DFT results

| Formula | Space group | Theory | Remark | Result |
|---|---|---|---|---|
| Ti6FeGa2 | P-62m | MACE-MPA-0 (machine-learned potential) | - | elastic constant C44 63.66 GPa; Poisson's ratio (Hill average) 0.309; longitudinal speed of sound in a polycrystal 5.580 km/s; transverse speed of sound in a polycrystal 2.936 km/s; elastic Debye temperature 389.1 K |
| CdBe3Se3Te | R3m, rhombohedral | SevenNet-l3i5 (machine-learned potential) | - | elastic constant C44 20.72 GPa; Poisson's ratio (Hill average) 0.307; longitudinal speed of sound in a polycrystal 4.323 km/s; transverse speed of sound in a polycrystal 2.282 km/s; elastic Debye temperature 271.2 K |
| Mo2RhCo | I4/mmm, tetragonal | PET-OMat-S (machine-learned potential) | - | elastic constant C44 148.3 GPa; Poisson's ratio (Hill average) 0.308; longitudinal speed of sound in a polycrystal 6.027 km/s; transverse speed of sound in a polycrystal 3.173 km/s; elastic Debye temperature 439.8 K |
| Cs2HfClBr5 | I4mm | PET-MAD-S 1.6 (machine-learned potential) | - | elastic constant C44 7.96 GPa; Poisson's ratio (Hill average) 0.274; longitudinal speed of sound in a polycrystal 2.081 km/s; transverse speed of sound in a polycrystal 1.162 km/s; elastic Debye temperature 117.2 K |
| Zn4STe3 | R3m | Stillinger-Weber (force field) | - | elastic constant C44 24.12 GPa; Poisson's ratio (Hill average) 0.329; longitudinal speed of sound in a polycrystal 4.589 km/s; transverse speed of sound in a polycrystal 2.317 km/s; elastic Debye temperature 260.7 K |
| MoAu5 | P-62m, hexagonal | SevenNet-l3i5 (machine-learned potential) | - | elastic constant C44 17.77 GPa; Poisson's ratio (Hill average) 0.431; longitudinal speed of sound in a polycrystal 2.967 km/s; transverse speed of sound in a polycrystal 1.034 km/s; elastic Debye temperature 133.7 K |
| TiIr4Al3 | P4/mmm | PET-OMat-S (machine-learned potential) | - | elastic constant C44 111.6 GPa; Poisson's ratio (Hill average) 0.289; longitudinal speed of sound in a polycrystal 5.324 km/s; transverse speed of sound in a polycrystal 2.901 km/s; elastic Debye temperature 398.2 K |
| ordered Sc0.25In0.25Al0.5N | P4/mmm, tetragonal | PET-MAD-S 1.6 (machine-learned potential) | - | elastic constant C44 204.2 GPa; Poisson's ratio (Hill average) 0.202; longitudinal speed of sound in a polycrystal 8.953 km/s; transverse speed of sound in a polycrystal 5.470 km/s; elastic Debye temperature 826.2 K |
| Zr3Rh2PdAl3 | P-62m, hexagonal | SevenNet-l3i5 (machine-learned potential) | - | elastic constant C44 30.42 GPa; Poisson's ratio (Hill average) 0.419; longitudinal speed of sound in a polycrystal 4.907 km/s; transverse speed of sound in a polycrystal 1.829 km/s; elastic Debye temperature 237.5 K |
| Ga3InN3As | P3m1, trigonal | MACE-MPA-0 (machine-learned potential) | doubtful: the cell is unstable against strain in DFT | elastic constant C44 5.16 GPa; Poisson's ratio (Hill average) 0.286 |
| BaLaS2Br | P4/nmm | PET-MAD-S 1.6 (machine-learned potential) | - | elastic constant C44 21.44 GPa; Poisson's ratio (Hill average) 0.278; longitudinal speed of sound in a polycrystal 3.542 km/s; transverse speed of sound in a polycrystal 1.964 km/s; elastic Debye temperature 209.1 K |
| YLaIrZn | F-43m, cubic | hybrid DFT (HSE06) | - | elastic constant C44 22.86 GPa; Poisson's ratio (Hill average) 0.359; longitudinal speed of sound in a polycrystal 3.721 km/s; transverse speed of sound in a polycrystal 1.744 km/s; elastic Debye temperature 206.3 K |
| SrAlPt2Sn | I-4m2, tetragonal | PET-MAD-S 1.6 (machine-learned potential) | - | elastic constant C44 37.62 GPa; Poisson's ratio (Hill average) 0.357; longitudinal speed of sound in a polycrystal 3.797 km/s; transverse speed of sound in a polycrystal 1.793 km/s; elastic Debye temperature 215.8 K |
| SbAlO2S | P4mm, tetragonal | DFT (LDA) | doubtful: the cell is unstable against strain in DFT | elastic constant C44 6.37 GPa; Poisson's ratio (Hill average) 0.370 |
| TaAu3 | P-6m2, hexagonal | EAM (force field) | - | elastic constant C44 14.17 GPa; Poisson's ratio (Hill average) 0.454; longitudinal speed of sound in a polycrystal 3.008 km/s; transverse speed of sound in a polycrystal 0.875 km/s; elastic Debye temperature 114.4 K |
| IrCo2CuAl4 | R-3m, rhombohedral | PET-OMat-S (machine-learned potential) | - | elastic constant C44 48.50 GPa; Poisson's ratio (Hill average) 0.344; longitudinal speed of sound in a polycrystal 5.523 km/s; transverse speed of sound in a polycrystal 2.692 km/s; elastic Debye temperature 386.7 K |